First-principles data

At the PBEsol level, Sr4MgIn3 (No. 166) shows a cell volume V (hexagonal axes, Z = 3) of 781.0 Å³.
At the rVV10 level, C7H3ClN2O2 (P-1) shows a unit cell volume of 362.3 Å³, a number of formula units Z of 2 and a volume per atom of 12.08 Å³.
At the PET-OMAD-S (machine-learned potential) level, Ga3Al2AsNP3 (No. 20) shows a volume of the unit cell (Z = 4) of 732.4 Å³.
According to r2SCAN+rVV10, NaPb2F5 (I4/mmm) has a volume of the unit cell of 261.2 Å³ and a number of formula units Z of 2.
At the r2SCAN level, Pb3NBi (No. 221) shows a cell volume (Z = 1) of 131.9 Å³.
At the BLYP+U level, K2ZnGeO4 (I-4) shows a volume of the conventional unit cell (16 atoms) of 262.2 Å³.
According to HSE12, Pb2SnSTeSe (C2) has a cell volume of 356.8 Å³ and a number of atoms in the cell of 12.
According to MS-PBEl, LaY4 (No. 65) has a volume of the unit cell (Z = 2) of 344.2 Å³.
At the PBE level, AgRhO3 (No. 204) shows a unit-cell volume (40 atoms) of 446.8 Å³.
At the r2SCAN level, KNa2HSe2 (No. 186) shows a unit cell volume (Z = 2) of 313.7 Å³ and a volume per atom of 26.14 Å³.
According to r2SCAN, Bi2Si2O7 (No. 2) has a cell volume V (22 atoms) of 320.8 Å³.
At the r2SCAN level, LiMn2O3(OH)3 (Cm) shows a cell volume V (Z = 2) of 196.1 Å³.
At the r2SCAN level, TaSi5C6 (No. 156) shows a volume of the conventional unit cell (12 atoms) of 131.8 Å³.
At the PBEsol level, 2H-AgCoO2 (No. 194) shows a unit cell volume (Z = 2) of 85.69 Å³ and a volume per atom of 10.71 Å³.
According to RPBE, AlB2-type TbB2 has a unit-cell volume of 37.65 Å³ and a number of atoms in the cell of 3.
According to PET-OMat-S (machine-learned potential), Cr2MoWN4 (No. 10) has a unit cell volume (8 atoms) of 74.44 Å³ and a volume per atom of 9.305 Å³.
At the r2SCAN level, CdHg2Zn3Te6 (Pmm2) shows a volume of the conventional unit cell of 382.3 Å³, a number of formula units Z of 1 and a volume per atom of 31.86 Å³.
According to rev-vdW-DF2, PbGeS3 (No. 14) has a unit-cell volume (Z = 4) of 499.9 Å³.
According to PBE, Fe3Co2Pd (No. 65) has a cell volume (Z = 2) of 148.9 Å³.
At the BEEF-vdW level, Pt5Al6 (Immm) shows a unit-cell volume (22 atoms) of 342.6 Å³.
According to r2SCAN+rVV10, Hg4PbSe4Te (No. 44) has a volume of the conventional unit cell (20 atoms) of 639.8 Å³.
At the r2SCAN+rVV10 level, AgCu3Ga4Se8 (P1) shows a cell volume V of 355.7 Å³, a number of atoms in the cell of 16 and a volume per atom of 22.23 Å³.
At the r2SCAN level, Be2ZnHgS4 (P-42m) shows a unit cell volume of 145.8 Å³, a number of formula units Z of 1 and a volume per atom of 18.22 Å³.
At the PET-OMAD-S+D3(BJ) (machine-learned potential) level, InGeAsS (No. 156) shows a volume of the conventional unit cell (Z = 1) of 92.37 Å³ and a volume per atom of 23.09 Å³.